We ran MACE-MPA-0 (machine-learned potential) on ReCoIn (I4mm) and found that its formation energy from the elements is 0.25 eV/atom.
We ran DFT-r2SCAN on K3Sc(PO4)2 (P-3) and found that its energy above the ground-state hull is 0.0 meV per atom, its cohesive energy is 5.36 eV/atom and its calculated density is 2.99 g cm⁻³.
We ran r2SCAN+rVV10 on a bilayer with WSeS on top of MoTe₂ and found that its adhesion energy is 17.35 meV Å⁻², its interlayer spacing is 3.641 Å and its interface dipole is 0.072 eV.
When NbRu5CoAl5 (I-4m2) (at 9 GPa) is calculated with DFT-r2SCAN, the mean density of states in a window of roughly ±0.4 eV centred on EF is 0.500 states/eV per atom.